Simulation summary

CrLa$_{2}$O$_{2}$Br$_{4}$ (space group P2$_{1}$) was studied in r²SCAN+U, where its density equals 5.12 g/cm³.
Na2O2 (space group P-62m) was studied in DFT (r2SCAN), where its density equals 2.69 g/cm³ and its cohesive energy equals 3.16 eV/atom. Experiment gives it a density of 2.6 g/cm³ (hexagonal).
Within r²SCAN+rVV10, TiNaCl$_{4}$ (space group Cmcm) is found to have a density of 2.53 g/cm³ and a cohesive energy of 3.85 eV/atom.
FeK$_{2}$F$_{4}$ (space group I4/mmm) was studied in r²SCAN+U, where its density equals 3.11 g/cm³ and its energy above competing phases equals -5 meV/atom.
OsMn$_{3}$ (space group P4/mmm) was studied in DFT (r2SCAN), where its density equals 10.65 g/cm³, its cohesive energy equals 4.53 eV/atom and its states at Fermi level equals 0.58 per eV per atom.
Within DFT (r2SCAN), Ba5Zn2ON4 (space group I4/mmm) is found to have a density of 5.53 g/cm³, an energy above competing phases of 6 meV/atom and a cohesive energy of 3.89 eV/atom.
Ni$_{2}$TiLuH$_{6}$ (space group Amm2) was studied in DFT (r2SCAN), where its density equals 7.55 g/cm³, its cohesive energy equals 3.67 eV/atom and its states at Fermi level equals 0.27 per eV per atom.
LiNiGe2 (space group Pbam) was studied in DFT (r2SCAN), where its density equals 6.17 g/cm³, its energy above competing phases equals 41 meV/atom, its cohesive energy equals 3.74 eV/atom and its states at Fermi level equals 0.27 per eV per atom.
Within DFT (r2SCAN), LiKTe (space group P4/nmm) is found to have a density of 3.20 g/cm³, an energy above competing phases of -57 meV/atom and a cohesive energy of 2.83 eV/atom.
Within DFT (r2SCAN), KLi2F3 (space group Immm) is found to have a density of 2.68 g/cm³, an energy above competing phases of 10 meV/atom and a cohesive energy of 4.19 eV/atom.
Rh$_{3}$CeC (space group Pm-3m) was studied in DFT (r2SCAN), where its density equals 10.32 g/cm³ and its cohesive energy equals 5.99 eV/atom.
BiPdK$_{2}$ (space group Cmcm) was studied in r²SCAN+rVV10, where its density equals 5.05 g/cm³, its energy above competing phases equals 104 meV/atom, its cohesive energy equals 2.53 eV/atom and its states at Fermi level equals 0.65 per eV per atom.
Within DFT (PBE), WOs (space group Pm-3m) is found to have a density of 20.13 g/cm³, an energy above competing phases of 465 meV/atom, a cohesive energy of 7.97 eV/atom and a states at Fermi level of 1.46 per eV per atom.
Os$_{2}$ZrHf (space group Fm-3m) was studied in DFT (r2SCAN), where its density equals 15.60 g/cm³, its energy above competing phases equals 2 meV/atom, its cohesive energy equals 7.77 eV/atom and its states at Fermi level equals 0.14 per eV per atom.
Ni$_{2}$La$_{2}$I (space group P-6m2) was studied in DFT (r2SCAN), where its density equals 6.64 g/cm³, its cohesive energy equals 4.46 eV/atom and its states at Fermi level equals 0.89 per eV per atom.
Within DFT (r2SCAN), AlBe$_{2}$LiO$_{4}$ (space group P-3m1) is found to have a density of 3.22 g/cm³, an energy above competing phases of 37 meV/atom and a cohesive energy of 5.95 eV/atom.
Within r²SCAN+rVV10, Ni$_{3}$RbTe$_{3}$ (space group Fmmm) is found to have a density of 5.92 g/cm³, an energy above competing phases of 32 meV/atom, a cohesive energy of 3.68 eV/atom and a states at Fermi level of 0.36 per eV per atom.
Within r²SCAN+rVV10, Li3TlCl6 (space group R3) is found to have a density of 3.51 g/cm³, an energy above competing phases of 9 meV/atom and a cohesive energy of 3.15 eV/atom.
SrSb$_{2}$O$_{8}$C$_{2}$ (space group Ccc2) was studied in DFT (PBEsol), where its density equals 4.79 g/cm³.
ThCu$_{2}$Ba$_{2}$Se$_{5}$ (space group C2/m) was studied in rev-vdW-DF2, where its density equals 6.49 g/cm³ and its energy above competing phases equals -16 meV/atom.
Cs$_{2}$O (space group Fd-3m) was studied in r²SCAN+rVV10, where its density equals 4.87 g/cm³, its energy above competing phases equals -150 meV/atom and its cohesive energy equals 2.66 eV/atom. When Cs2O (R-3m) is measured, the cohesive energy is 723 kJ/mol (atomization energy of the solid). When Cs2O (hexagonal, R-3m) is measured, the density is 4.65 g/cm³ (298 K).
Al$_{2}$Hg$_{5}$Br$_{8}$ (space group P-1) was studied in r²SCAN+D4, where its density equals 6.05 g/cm³.
InCrO4Cl (space group C2/m) was studied in r²SCAN+rVV10, where its density equals 3.83 g/cm³, its energy above competing phases equals -33 meV/atom and its cohesive energy equals 4.47 eV/atom.
Within DFT (r2SCAN), MnCuF$_{6}$ (space group I4/mmm) is found to have a density of 3.55 g/cm³ and a cohesive energy of 3.87 eV/atom.